DFT results

crystal, space group, case, functional, remark, result, measured
MgCd4Zn3S8, P3m1, "+1.6% uniaxial strain along [0001], other dimensions held", r2SCAN, -, directionally averaged hole effective mass (harmonic mean) 0.557 m0; elastic strain energy 1.909 meV/atom; longitudinal stress in uniaxial tension (+) or compression (−) 1.871 GPa, -
C16H10HgN4O2, P-1, at 4.5 GPa, r²SCAN+D3(BJ), -, directionally averaged hole effective mass (harmonic mean) 1.244 m0, -
aluminum copper sulfide AlCuS2, R-3m, in the unit cell of ScCuS2, revTPSS, -, directionally averaged hole effective mass (harmonic mean) 0.949 m0, "unstrained AlCuS2 (I-42d): hole mass 1.1 m_e (single crystal, heavy holes, topmost valence band V1, from exciton translation mass 1.0-1.3, exciton reflectivity analysis)"
Bi2Cd2GeP2Si, C2, -, HISS, -, directionally averaged hole effective mass (harmonic mean) 0.084 m0, -
C24H12Cl6, P-1, -, r²SCAN+D3(BJ), doubtful: the cell isn't fully relaxed, directionally averaged hole effective mass (harmonic mean) 3.872 m0, -
LaGaB2O6, R-3, -, HSE06, doubtful, directionally averaged hole effective mass (harmonic mean) 2.970 m0, -
Na2YCuI5Br, P1, -, r²SCAN+D3(BJ)-ATM, doubtful, directionally averaged hole effective mass (harmonic mean) 1.281 m0, -
GeHf2O8Si, P2/m, in the unit cell of Hf2SnSiO8, PBEsol, -, directionally averaged hole effective mass (harmonic mean) 1.762 m0, -
OSe3Te, P1, "(001) biaxial strain, ε = +1.5%", PBEsol, -, directionally averaged hole effective mass (harmonic mean) 0.754 m0; elastic strain energy 1.387 meV/atom; ⟨σ∥⟩ (tension positive) 0.610 GPa, -
Li5PSe, P4/mmm, -, HSE06, doubtful, directionally averaged hole effective mass (harmonic mean) 0.440 m0, -
BaHfO6PbZr, Cm, -, LDA, doubtful, directionally averaged hole effective mass (harmonic mean) 1.302 m0, -
CsKSSr2Te2, Cm, -, MS2, -, directionally averaged hole effective mass (harmonic mean) 0.547 m0, -
niobium pentaiodide, P-1, at 4 GPa, rev-vdW-DF2, -, directionally averaged hole effective mass (harmonic mean) 0.351 m0, -
CH3N3O2Se, P-1, -, TM, doubtful, directionally averaged hole effective mass (harmonic mean) 4.266 m0, -
ordered HfS1.5Se0.5, Pm, "ultrathin sheet, 2 monolayers", optB88-vdW, -, directionally averaged hole effective mass (harmonic mean) 0.238 m0, -
AsBa2I, R-3m, -, GLLB-SC, doubtful, directionally averaged hole effective mass (harmonic mean) 1.575 m0, -
Br2H2Si, C2/c, at 4 GPa, PBEsol+D3(BJ), doubtful, directionally averaged hole effective mass (harmonic mean) 1.278 m0, -
ordered Al0.75In1.25O3, Imm2, -, r²SCAN+D3(BJ), -, directionally averaged hole effective mass (harmonic mean) 2.132 m0, -
magnesium cadmium zinc sulfide Mg2CdZnS4, P3m1, -, PBEsol, -, directionally averaged hole effective mass (harmonic mean) 0.536 m0; Voigt–Reuss–Hill shear modulus 20.24 GPa; polycrystalline Young's modulus (Hill) 54.84 GPa; elastic constant C11 91.04 GPa; elastic constant C12 51.14 GPa, -
Mg2PbSe2SnTe2, P3m1, "(0001) biaxial strain, ε = -3%", PBEsol, -, directionally averaged hole effective mass (harmonic mean) 0.515 m0; median optical transition energy 3.585 eV; elastic strain energy 12.32 meV/atom; ⟨σ∥⟩ (tension positive) -2.108 GPa, -
KNaTaNbO6, Pmmm, -, r2SCAN, doubtful, directionally averaged hole effective mass (harmonic mean) 1.530 m0, -
sodium orthotantalate, I-42m, -, HSE06, doubtful, directionally averaged hole effective mass (harmonic mean) 6.956 m0, -
C6H18Cr2N12, R-3, -, r²SCAN+rVV10, doubtful, directionally averaged hole effective mass (harmonic mean) 6.425 m0, -
Br4ClIZr2, Cm, ordered Cm structure with 67% unlike-atom pairs, r²SCAN+D3(BJ), doubtful, directionally averaged hole effective mass (harmonic mean) 0.262 m0, -